Task: estimate the r2SCAN+rVV10 result for SnSr5Te6 [#12].
Answer: unit-cell volume 871.9 Å³ and number of formula units Z 2

Q: What does rev-vdW-DF2 give for hexagonal PdTe?
A: The unit-cell volume is 89.77 Å³ and the number of formula units Z is 2.

Task: estimate the r2SCAN meta-GGA result for Ba2PtTiO6 [Fm-3m].
Answer: unit-cell volume (Z = 4) 515.2 Å³ and volume per atom 12.88 Å³

Task: estimate the DFT (PBEsol) result for GaN4Sc3 [#65].
Answer: unit-cell volume 172.2 Å³ and number of formula units Z 2

Q: What does DFT (PBEsol) give for CdMgO3Zn [#156]?
A: The unit-cell volume is 79.37 Å³ and the number of atoms in the cell is 6.

Q: What does DFT (PBEsol) give for S3Ti2 [#12]?
A: The unit-cell volume is 332.7 Å³ and the number of atoms in the cell is 20.

Q: What does r2SCAN meta-GGA give for Al4Ca7Ge6 [#65]?
A: The unit-cell volume is 820.8 Å³ and the number of formula units Z is 2.

Task: estimate the DFT-LDA result for O [#67].
Answer: unit-cell volume (8 atoms) 87.14 Å³

Q: What does r2SCAN+rVV10 give for F2HInK2Se2 [#20]?
A: The unit-cell volume (32 atoms) is 664.3 Å³.

Q: What does DFT (PBE) give for VAl2 [I4/mmm] (remark: not the ground state)?
A: The unit-cell volume (6 atoms) is 89.59 Å³.

Task: estimate the DFT (PBEsol) result for Ca3CuPd [#11].
Answer: unit-cell volume (10 atoms) 250.6 Å³ and volume per atom 25.06 Å³

Q: What does r2SCAN+rVV10 give for H3O2P [#36]?
A: The unit-cell volume (Z = 4) is 320.6 Å³ and the volume per atom is 13.36 Å³.

Q: What does MS0 give for F6LiMoNa2 [#225]?
A: The unit-cell volume is 503.4 Å³ and the number of atoms in the cell is 40.

Q: What does r2SCAN meta-GGA give for layered LiNbO2?
A: The unit-cell volume is 76.02 Å³ and the number of formula units Z is 2.

Q: What does r2SCAN+U give for C2MnO6Sr [#163]?
A: The unit-cell volume is 243.8 Å³ and the number of formula units Z is 2.

Q: What does DFT (PBEsol) give for AlAsGaP [#26]?
A: The unit-cell volume is 172.0 Å³ and the number of formula units Z is 2.

Task: estimate the r2SCAN meta-GGA result for Cd2Pd6Pt3Tl [#12].
Answer: unit-cell volume (24 atoms) 388.1 Å³

Task: estimate the SevenNet-l3i5 (machine-learned potential) result for NaO2Ta [#160].
Answer: unit-cell volume (hexagonal axes, Z = 3) 133.9 Å³

Q: What does r2SCAN meta-GGA give for B2LiNaO4 [#14]?
A: The unit-cell volume is 313.3 Å³ and the number of formula units Z is 4.

Task: estimate the r2SCAN+rVV10 result for LiCaLaCl6 [P3].
Answer: unit-cell volume 201.7 Å³, number of formula units Z 1 and volume per atom 22.41 Å³

Q: What does r2SCAN+rVV10 give for PtSe8Sn2Ta [#156]?
A: The unit-cell volume (Z = 1) is 291.0 Å³ and the volume per atom is 24.25 Å³.

Task: estimate the DFT (PBEsol) result for AgCdCuSSe3Sn [#1].
Answer: unit-cell volume 197.0 Å³ and number of atoms in the cell 8

Q: What does DFT (PBEsol) give for Cr2GeMo [#40]?
A: The unit-cell volume (Z = 4) is 204.2 Å³.

Task: estimate the HSE06 hybrid DFT result for schreibersite (Fe3P).
Answer: unit-cell volume (32 atoms) 403.8 Å³ and volume per atom 12.62 Å³

Q: What does r2SCAN+rVV10 give for RbYO2 [R-3m]?
A: The unit-cell volume (hexagonal axes) is 202.3 Å³, the number of atoms in the cell is 12 and the volume per atom is 16.86 Å³.

Q: What does r2SCAN meta-GGA give for Mo2OsTe4 [P-1]?
A: The unit-cell volume is 364.6 Å³, the number of formula units Z is 2 and the volume per atom is 26.04 Å³.

Task: estimate the PBE+U result for CuF11MnTi2 [#12].
Answer: unit-cell volume 398.7 Å³ and number of formula units Z 2

Task: estimate the B3LYP result for ZrSi2 [Cmcm].
Answer: unit-cell volume (Z = 4) 207.5 Å³

Q: What does MACE-MPA-0 (machine-learned potential) give for Si5TiW3 [#8]?
A: The unit-cell volume (Z = 2) is 257.0 Å³.

Task: estimate the DFT (PBEsol) result for Al2As2GaP [#12].
Answer: unit-cell volume 211.2 Å³ and number of atoms in the cell 12

Q: What does DFT (PBEsol) give for F4Li3Na [#221]?
A: The unit-cell volume is 75.21 Å³ and the number of formula units Z is 1.

Q: What does r2SCAN meta-GGA give for As2Cu2Zr [#164]?
A: The unit-cell volume is 85.62 Å³ and the number of formula units Z is 1.